Simulation summary

Pbcn CaNb2O6(100) on Pn-3m Cu2O(111) / r2SCAN+rVV10 with HSE06 band edges / valence band lineup (CaNb2O6 measured from Cu2O) -2.75 eV / conduction band lineup (CaNb2O6 measured from Cu2O) 0.586 eV